Simulation summary

CaCrLaO₆Ti (No. 7), T/K = 300 by r2SCAN+U -> size of cubic forces relative to harmonic forces in per cent for classical thermal motion 13, four-phonon percentage of the total scattering rate of heat-carrying phonons 6, tunnelling contribution as a percentage of thermal conductivity 13
CrCuRbSTe₂ (No. 11) by r2SCAN+rVV10 -> electron occupation of the 5s subshell per tellurium atom 1.8, barycentre of the filled part of the Te 5s band referenced to the Fermi energy -10.98 eV, electron occupation of the 5p subshell per tellurium atom 4.7, barycentre of the filled part of the Te 5p band referenced to the Fermi energy -2.44 eV, electron occupation of the 3p subshell per sulfur atom 4.8, barycentre of the filled part of the S 3p band referenced to the Fermi energy -3.13 eV
Tl2TcBr5Cl (I4mm) by r2SCAN+rVV10 shifted to the HSE06 gap -> refractive index in the long-wavelength limit 2.30, optical permittivity ε_opt 5.29, n at 589 nm 2.49, zero-frequency electronic birefringence Δn(0) 0.013, Δn(589 nm) 0.017, direct absorption onset at α = 1 μm⁻¹ 2.73 eV
amorphous Co55B22Al18Sc5 by DFT (r2SCAN) (remark: a learned potential made the glass) -> mass per unit volume 6.583 g cm⁻³, average coordination number 12.0, mean bond distance 2.458 Å, per-atom formation energy -0.171 eV per atom
Au₆CaIn (No. 200) by DFT (r2SCAN) -> bare Drude plasma energy 5.60 eV, lowest-energy plasmon 9.54 eV, localized surface plasmon resonance quality factor −ε_1/ε_2 at 633 nm 0.74, total solar absorptance of an opaque surface 33 %, light transmittance τ_v of a 10 nm layer 34 %, average imaginary part of the interband relative permittivity (800–2500 nm) 40
Gd2S3-type Y2O3 (Pnma), C on O's site, site 4c at 0.13 0.25 0.78, in the growth that favours it most by r2SCAN with HSE06 band edges (remark: further charges may be stable) -> defect formation energy ΔH_D,q (q = +4, E_F = E_V) -6.64 eV, defect formation energy ΔH_D,q (q = +3, E_F = E_V) -4.30 eV, defect formation energy ΔH_D,q (q = +2, E_F = E_V) -2.05 eV, defect formation energy ΔH_D,q (q = +1, E_F = E_V) 0.18 eV, defect formation energy ΔH_D,q (q = 0, E_F = E_V) 3.00 eV, defect formation energy ΔH_D,q (q = -1, E_F = E_V) 6.15 eV
In₂MoO₁₀Te₂ (No. 14) by r2SCAN+rVV10 -> incompressibility 60 GPa
Ni5Pt (Cm) by hybrid DFT (HSE06) -> calculated bandgap energy 0.00 eV